Sc3CNS (space group P-3m1) by r²SCAN => spin polarization ratio at the Fermi level -14 %
Cu5Rh4 (space group I4/mmm) by r²SCAN => spin polarization ratio at the Fermi level 13 %